r2SCAN predicts that Ag4 Ge2 Sr1 (Cmmm) has a principal EFG component Vzz at the Sr site of 1.15 ×10²¹ V/m², an EFG asymmetry parameter η at the Sr site of 0.26, a Sr quadrupolar coupling constant CQ (absolute value) of 8.46 MHz, a highest-frequency Sr NQR line of 1.40 MHz, a principal EFG component Vzz at the Ge site of 7.83 ×10²¹ V/m² and an EFG asymmetry parameter η at the Ge site of 0.04.

r2SCAN predicts that Co2 La1 Sb1 Sn1 (P4/nmm) has a principal EFG component Vzz at the La site of 2.65 ×10²¹ V/m², an EFG asymmetry parameter η at the La site of 0.00, a La quadrupolar coupling constant CQ (absolute value) of 13.2 MHz, a highest-frequency La NQR line of 2.83 MHz, a principal EFG component Vzz at the Sn site of -10.7 ×10²¹ V/m² and an EFG asymmetry parameter η at the Sn site of 0.00.